According to DFT (LDA), NpRu2Si2 (I4/mmm) (remark: other calculations of this phase find no net moment) has a magnetic moment of 3.30 μB per formula unit.